compound	symmetry	functional	result
rock-salt lithium chloride	Fm-3m, cubic	PBEsol	unit cell volume 129.8 Å³; number of atoms in the cell 8
vanadium sesquioxide	C2/c, monoclinic	r2SCANh	conventional cell volume (20 atoms) 200.4 Å³; volume per atom 10.02 Å³